DFT results

The (110) surface of La9Ru4In5 (space group I4/mmm) (ending in In over 2 Ru) was studied in r²SCAN, where its change in distance of the outermost In atoms from the slab midplane on relaxation equals 0.19 Å.